tetragonal Bi₂OS₂ (P4/nmm) by r2SCAN+rVV10 -> wavenumber shift per unit pressure of the highest-lying mode 4.6 cm-1/GPa, Grueneisen coefficient of the highest-lying vibrational mode 0.64, lowest mode Grüneisen parameter γi, excluding modes below 50 cm-1 0.5, elastic bulk modulus 67 GPa